Formula	Space group	Method	Magnetic anisotropy constant [MJ/m³]	Magnetic anisotropy energy [meV per magnetic atom]	Spin magnetisation [T]
V2CrPt9	P4/mmm	r2SCAN with spin–orbit coupling	-0.43	-0.16	0.37